{"compound": "tetragonal Ga4Pt3MgLa2", "space_group": "P-4m2", "method": "r²SCAN", "unscreened free-carrier plasma energy ħω_p [eV]": 4.22, "lowest principal unscreened plasma frequency [eV]": 2.46, "energy of the lowest-lying plasmon [eV]": 13.80, "localized surface plasmon resonance quality factor −ε_1/ε_2 at 633 nm": 0.40, "solar absorptivity of the opaque material [%]": 39, "light transmittance τ_v of a 10 nm layer [%]": 33}
{"compound": "Mg2HfIn4", "space_group": "Cmmm", "method": "r²SCAN", "unscreened free-carrier plasma energy ħω_p [eV]": 4.10, "lowest principal unscreened plasma frequency [eV]": 3.54, "energy of the lowest-lying plasmon [eV]": 12.07, "localized surface plasmon resonance quality factor −ε_1/ε_2 at 633 nm": 0.32, "solar absorptivity of the opaque material [%]": 36, "light transmittance τ_v of a 10 nm layer [%]": 21}
{"compound": "Ti2NbGe2", "space_group": "P4/mbm", "method": "r²SCAN", "unscreened free-carrier plasma energy ħω_p [eV]": 3.38, "lowest principal unscreened plasma frequency [eV]": 3.17, "energy of the lowest-lying plasmon [eV]": 19.18, "solar absorptivity of the opaque material [%]": 46, "light transmittance τ_v of a 10 nm layer [%]": 24, "hyperbolic spectral bandwidth Δ(ħω) [eV]": 0.00}
{"compound": "tetragonal Ag2YSr", "space_group": "P4/mmm", "method": "r²SCAN", "unscreened free-carrier plasma energy ħω_p [eV]": 4.77, "lowest principal unscreened plasma frequency [eV]": 4.33, "energy of the lowest-lying plasmon [eV]": 10.83, "localized surface plasmon resonance quality factor −ε_1/ε_2 at 633 nm": 0.28, "solar absorptivity of the opaque material [%]": 40, "light transmittance τ_v of a 10 nm layer [%]": 51}
{"compound": "hexagonal Ir6CrW", "space_group": "P-6m2", "method": "r²SCAN", "unscreened free-carrier plasma energy ħω_p [eV]": 5.22, "lowest principal unscreened plasma frequency [eV]": 4.79, "solar absorptivity of the opaque material [%]": 37, "light transmittance τ_v of a 10 nm layer [%]": 11, "hyperbolic spectral bandwidth Δ(ħω) [eV]": 0.00, "mean imaginary part of the interband dielectric function from 800 to 2500 nm": 43}
{"compound": "PaSc3Tc3", "space_group": "R3m", "method": "r²SCAN", "unscreened free-carrier plasma energy ħω_p [eV]": 3.40, "lowest principal unscreened plasma frequency [eV]": 3.24, "energy of the lowest-lying plasmon [eV]": 13.56, "solar absorptivity of the opaque material [%]": 44, "light transmittance τ_v of a 10 nm layer [%]": 15, "hyperbolic spectral bandwidth Δ(ħω) [eV]": 0.00}
{"compound": "hexagonal IrNiTa", "space_group": "P63/mmc", "method": "r²SCAN", "unscreened free-carrier plasma energy ħω_p [eV]": 2.97, "lowest principal unscreened plasma frequency [eV]": 2.54, "energy of the lowest-lying plasmon [eV]": 10.95, "solar absorptivity of the opaque material [%]": 46, "light transmittance τ_v of a 10 nm layer [%]": 26, "hyperbolic spectral bandwidth Δ(ħω) [eV]": 0.00}
{"compound": "cubic SrBa2SbO6", "space_group": "Fm-3m", "method": "r²SCAN", "unscreened free-carrier plasma energy ħω_p [eV]": 1.47, "energy of the lowest-lying plasmon [eV]": 1.05, "width of the transparency window above the plasmon [eV]": 0.00, "solar absorptivity of the opaque material [%]": 88, "light transmittance τ_v of a 10 nm layer [%]": 98, "mean imaginary part of the interband dielectric function from 800 to 2500 nm": 1.9}
{"compound": "orthorhombic Ga2Zn4La", "space_group": "Cmmm", "method": "r²SCAN", "unscreened free-carrier plasma energy ħω_p [eV]": 5.64, "lowest principal unscreened plasma frequency [eV]": 5.42, "energy of the lowest-lying plasmon [eV]": 12.99, "localized surface plasmon resonance quality factor −ε_1/ε_2 at 633 nm": 0.01, "solar absorptivity of the opaque material [%]": 36, "light transmittance τ_v of a 10 nm layer [%]": 15}
{"compound": "Mo2FeNi3", "space_group": "P63/mmc", "method": "r²SCAN", "unscreened free-carrier plasma energy ħω_p [eV]": 3.27, "lowest principal unscreened plasma frequency [eV]": 2.57, "energy of the lowest-lying plasmon [eV]": 9.31, "localized surface plasmon resonance quality factor −ε_1/ε_2 at 633 nm": 0.12, "solar absorptivity of the opaque material [%]": 35, "light transmittance τ_v of a 10 nm layer [%]": 11}
{"compound": "tetragonal AgSr8", "space_group": "I4/mmm", "method": "r²SCAN", "unscreened free-carrier plasma energy ħω_p [eV]": 2.14, "lowest principal unscreened plasma frequency [eV]": 1.99, "energy of the lowest-lying plasmon [eV]": 4.05, "width of the transparency window above the plasmon [eV]": 0.00, "localized surface plasmon resonance quality factor −ε_1/ε_2 at 633 nm": 1.6, "solar absorptivity of the opaque material [%]": 30}
{"compound": "tetragonal Al2Mn2LaC", "space_group": "P4/mmm", "method": "r²SCAN", "unscreened free-carrier plasma energy ħω_p [eV]": 2.64, "lowest principal unscreened plasma frequency [eV]": 2.30, "energy of the lowest-lying plasmon [eV]": 14.19, "localized surface plasmon resonance quality factor −ε_1/ε_2 at 633 nm": 0.09, "solar absorptivity of the opaque material [%]": 46, "light transmittance τ_v of a 10 nm layer [%]": 28}
{"compound": "Co3Ge", "space_group": "Fm-3m", "method": "r²SCAN", "unscreened free-carrier plasma energy ħω_p [eV]": 6.41, "energy of the lowest-lying plasmon [eV]": 17.97, "solar absorptivity of the opaque material [%]": 40, "light transmittance τ_v of a 10 nm layer [%]": 21, "mean imaginary part of the interband dielectric function from 800 to 2500 nm": 9.2}
{"compound": "cubic Sn2Sr6ON", "space_group": "Fm-3m", "method": "r²SCAN+rVV10", "unscreened free-carrier plasma energy ħω_p [eV]": 2.42, "energy of the lowest-lying plasmon [eV]": 8.04, "solar absorptivity of the opaque material [%]": 71, "light transmittance τ_v of a 10 nm layer [%]": 58, "mean imaginary part of the interband dielectric function from 800 to 2500 nm": 3.1}
{"compound": "tetragonal Ag4CuY5", "space_group": "P4/mmm", "method": "r²SCAN", "unscreened free-carrier plasma energy ħω_p [eV]": 4.71, "lowest principal unscreened plasma frequency [eV]": 4.38, "energy of the lowest-lying plasmon [eV]": 11.51, "localized surface plasmon resonance quality factor −ε_1/ε_2 at 633 nm": 0.59, "solar absorptivity of the opaque material [%]": 38, "light transmittance τ_v of a 10 nm layer [%]": 53}
{"compound": "trigonal InZnAg2Mg", "space_group": "P3m1", "method": "r²SCAN", "unscreened free-carrier plasma energy ħω_p [eV]": 6.76, "lowest principal unscreened plasma frequency [eV]": 6.70, "energy of the lowest-lying plasmon [eV]": 9.39, "solar absorptivity of the opaque material [%]": 34, "light transmittance τ_v of a 10 nm layer [%]": 14, "hyperbolic spectral bandwidth Δ(ħω) [eV]": 0.00}
{"compound": "monoclinic V5TiC3", "space_group": "C2/m", "method": "r²SCAN", "unscreened free-carrier plasma energy ħω_p [eV]": 3.28, "lowest principal unscreened plasma frequency [eV]": 2.85, "energy of the lowest-lying plasmon [eV]": 16.52, "solar absorptivity of the opaque material [%]": 43, "light transmittance τ_v of a 10 nm layer [%]": 20, "hyperbolic spectral bandwidth Δ(ħω) [eV]": 0.00}
{"compound": "tetragonal IrRuZrY", "space_group": "P4mm", "method": "r²SCAN", "unscreened free-carrier plasma energy ħω_p [eV]": 3.54, "lowest principal unscreened plasma frequency [eV]": 3.46, "energy of the lowest-lying plasmon [eV]": 11.53, "localized surface plasmon resonance quality factor −ε_1/ε_2 at 633 nm": 0.19, "solar absorptivity of the opaque material [%]": 42, "light transmittance τ_v of a 10 nm layer [%]": 33}
{"compound": "orthorhombic Ga9Ag2Ba3", "space_group": "Immm", "method": "r²SCAN", "unscreened free-carrier plasma energy ħω_p [eV]": 3.25, "lowest principal unscreened plasma frequency [eV]": 2.82, "energy of the lowest-lying plasmon [eV]": 11.49, "localized surface plasmon resonance quality factor −ε_1/ε_2 at 633 nm": 0.10, "solar absorptivity of the opaque material [%]": 39, "light transmittance τ_v of a 10 nm layer [%]": 18}
{"compound": "La2PdAu3Sn4", "space_group": "P-4m2", "method": "r²SCAN", "unscreened free-carrier plasma energy ħω_p [eV]": 4.39, "lowest principal unscreened plasma frequency [eV]": 3.34, "energy of the lowest-lying plasmon [eV]": 11.92, "localized surface plasmon resonance quality factor −ε_1/ε_2 at 633 nm": 0.13, "solar absorptivity of the opaque material [%]": 42, "light transmittance τ_v of a 10 nm layer [%]": 26}
{"compound": "Mg8Pt2Au", "space_group": "C2/m", "method": "r²SCAN", "unscreened free-carrier plasma energy ħω_p [eV]": 6.05, "lowest principal unscreened plasma frequency [eV]": 5.41, "energy of the lowest-lying plasmon [eV]": 10.86, "localized surface plasmon resonance quality factor −ε_1/ε_2 at 633 nm": 1.1, "solar absorptivity of the opaque material [%]": 24, "light transmittance τ_v of a 10 nm layer [%]": 28}
{"compound": "rhombohedral AuRhRu2La6", "space_group": "R3", "method": "r²SCAN", "unscreened free-carrier plasma energy ħω_p [eV]": 2.24, "lowest principal unscreened plasma frequency [eV]": 2.12, "energy of the lowest-lying plasmon [eV]": 10.78, "solar absorptivity of the opaque material [%]": 44, "light transmittance τ_v of a 10 nm layer [%]": 23, "hyperbolic spectral bandwidth Δ(ħω) [eV]": 0.00}
{"compound": "tetragonal PdCuOSe", "space_group": "P4/nmm", "method": "r²SCAN", "unscreened free-carrier plasma energy ħω_p [eV]": 3.37, "energy of the lowest-lying plasmon [eV]": 12.76, "solar absorptivity of the opaque material [%]": 52, "light transmittance τ_v of a 10 nm layer [%]": 31, "hyperbolic spectral bandwidth Δ(ħω) [eV]": 0.00, "mean imaginary part of the interband dielectric function from 800 to 2500 nm": 15}
{"compound": "Mg12RhIn3", "space_group": "P4/mmm", "method": "r²SCAN", "unscreened free-carrier plasma energy ħω_p [eV]": 6.11, "lowest principal unscreened plasma frequency [eV]": 5.57, "energy of the lowest-lying plasmon [eV]": 11.91, "localized surface plasmon resonance quality factor −ε_1/ε_2 at 633 nm": 1.4, "solar absorptivity of the opaque material [%]": 19, "light transmittance τ_v of a 10 nm layer [%]": 21}